{"formula": "Au(111) on YF3(001) (β-YF3 structure)", "xc": "r2SCAN+rVV10", "interfacial distance [Å]": 2.46}
{"formula": "Au(001) deposited on TeO2(101)", "xc": "r2SCAN+rVV10", "interfacial distance [Å]": 2.36}